DFT results

r2SCAN predicts that monoclinic Ga$_{9}$Rh$_{2}$ (#14) has an average Bader charge of Rh of -1.01 e and an average Bader charge of Ga of 0.22 e. HSE06 gives a missing O atom in monoclinic Bi$_{2}$Sr$_{2}$O$_{2}$S$_{3}$ (#12) a (0/2+) CTL above the VBM of 1.01 eV and a (0/2+) CTL below the CBM of 1.07 eV. r2SCAN+SOC predicts that cubic ZrLa (#221) has a volume of 28.4 A^3/atom. r2SCAN predicts that orthorhombic Ni$_{12}$MgB$_{5}$ (#71) has a Bader volume averaged over Mg sites of 4.5 Å^3, a Bader volume averaged over Ni sites of 10.7 Å^3 and a Bader volume averaged over B sites of 6.8 Å^3. r2SCAN+rVV10 predicts that MnZrTe3 (P21/m) (remark: may be too low, without LO-TO splitting) has an ω$_{max}$ of 206 1/cm. r2SCAN predicts that tetragonal Pt$_{2}$MnTi (#123) has an electric field gradient (EFG) V$_{zz}$ at titanium nuclei of 0.47 ×10²¹ V/m², an asymmetry parameter of the electric field gradient at Ti of 0.00, a Ti NQCC (absolute value) of 2.79 MHz, a highest nuclear quadrupole resonance frequency of titanium of 0.598 MHz, an electric field gradient (EFG) V$_{zz}$ at manganese nuclei of -0.18 ×10²¹ V/m² and an asymmetry parameter of the electric field gradient at Mn of 0.00. r2SCAN predicts that orthorhombic Ga$_{2}$NiY (#63) has an electric field gradient (EFG) V$_{zz}$ at gallium nuclei of 6.66 ×10²¹ V/m², an asymmetry parameter of the electric field gradient at Ga of 0.07, a Ga NQCC (absolute value) of 27.5 MHz and a highest nuclear quadrupole resonance frequency of gallium of 13.8 MHz. r2SCAN, against HSE06's band edges gives Mn in an interstitial position in monoclinic Al$_{2}$Si$_{2}$O$_{7}$ (#15) an E$_{C}$ − E$_{D}$ of 1.48 eV, an acceptor CTL w.r.t. VBM of 6.66 eV and an energy separation between the deepest defect level and the nearest band edge of 2.89 eV. r2SCAN+U gives CsFeO2 (Pbca) a net magnetic moment μ of 0.00 μB/atom. HSE06 gives Ba2AlCr2F11 (P32) a computed electronic band gap of 4.71 eV. r2SCAN gives hexagonal ordered LaI$_{1.5}$Cl$_{1.5}$ (#174) a D$_{calc}$ of 4.87 g cm⁻³, a formation energy ΔE$_{cp}$ relative to the most competing phases of 24 meV per atom and a crystal binding energy relative to isolated atoms of 4.20 eV per atom. r2SCAN predicts that tetragonal RhNi$_{6}$Fe (#123) has a formation energy per atom of -0.04 eV per atom. r2SCAN+rVV10 gives C11H15BF2 (P-1) an electron m* at 11° relative to [11$\bar{1}$] of 1.9 m_0, an electron m* at 32° relative to [1$\bar{1}$0] of 5.0 m_0 and an electron m* at 4° relative to [111] of 11 m_0. r2SCAN + SOC gives holes in Hf2Ni2GaBi (I-42d) (remark: The undoped crystal's own electrons and holes change the coefficient by 10 μV/K or more up to 10¹⁹ per cm³ at 600 K and up to 10²⁰ at 900 K, and the second set's often at heavier doping and lower temperature too. Those values, of which some even have their sign reversed, hang on the gap, and on giving electrons and holes the same relaxation time. HSE06 gives these bands a gap of 0.42 eV) an absolute Seebeck coefficient S(T = 600 K) at doping level N = 1e+18 cm⁻³ of 30 μV K⁻¹, an absolute Seebeck coefficient S(T = 600 K) at doping level N = 1e+19 cm⁻³ of 434 μV K⁻¹, an absolute Seebeck coefficient S(T = 600 K) at doping level N = 1e+20 cm⁻³ of 298 μV K⁻¹ and an absolute Seebeck coefficient S(T = 600 K) at doping level N = 1e+21 cm⁻³ of 120 μV K⁻¹. r2SCAN gives BaSrAuGeSi2 (Fmmm) an absorptive part ε$_{2}$ of the interband dielectric function averaged from 800 to 2500 nm of 16. r2SCAN+U gives BaInCr2O8 (P-3) a 5p orbital population per Ba atom (occupied states) of 5.9, a mean energy of the filled barium 5p states measured from the Fermi level of -12.75 eV, a 5s orbital population per In atom (occupied states) of 0.5, a mean energy of the filled indium 5s states measured from the Fermi level of -7.71 eV, a 5p orbital population per In atom (occupied states) of 0.6 and a mean energy of the filled indium 5p states measured from the Fermi level of -6.16 eV. r2SCAN+rVV10 gives tetragonal Sn$_{2}$SbO$_{6}$ (#136) a lowest plasma energy ħω_p over all polarisations of 2.46 eV, a plasma frequency anisotropy ω$_{p}$,mid/ω$_{p}$,max along the principal axes of 1, a solar absorptance α$_{s}$ (flat surface) of 74 %, a daylight transmittance at a film thickness of 10 nm of 79 %, a plasmonic quality factor −ε$_{1}$/ε$_{2}$ at 633 nm of 0.00 and a reflectance at 633 nm of 16 %. r2SCAN predicts that monoclinic Sn$_{2}$GaCa$_{2}$ (#12) has a reflectivity (450 nm) of 59 %, a reflectivity (550 nm) of 50 %, a reflectivity (633 nm) of 52 % and a reflectivity (650 nm) of 52 %. HSE06 + SOC predicts that valence-band holes in orthorhombic YAsS (#62) has a maximum S²σ/τ at 300 K of 7.3 ×10¹⁰ W/(m K² s), a maximum S²σ/τ at 600 K of 23 ×10¹⁰ W/(m K² s) and a maximum S²σ/τ at 900 K of 63 ×10¹⁰ W/(m K² s). r2SCAN predicts that monoclinic Ir$_{2}$Ge$_{5}$ (#15) has a 5d orbital population per Ir atom (occupied states) of 8.0, a mean energy of the filled iridium 5d states measured from the Fermi level of -3.35 eV, a 4s orbital population per Ge atom (occupied states) of 1.4, a mean energy of the filled germanium 4s states measured from the Fermi level of -8.64 eV, a 4p orbital population per Ge atom (occupied states) of 2.6 and a mean energy of the filled germanium 4p states measured from the Fermi level of -4.05 eV. r2SCAN0 gives trigonal AlGa$_{4}$BP$_{6}$ (#156) a computed min. direct gap of 2.287 eV. r2SCAN+rVV10 gives hexagonal ZnCu$_{2}$S$_{3}$ (#194) a net magnetic moment μ of 0.00 μB/atom. DD-r2SCANH with spin-orbit coupling gives orthorhombic In$_{2}$CdGeN$_{4}$ (#62) a computed electronic band gap of 1.51 eV. r2SCAN gives cubic AlCr$_{4}$Mo (#216) a bulk elastic modulus of 240 GPa.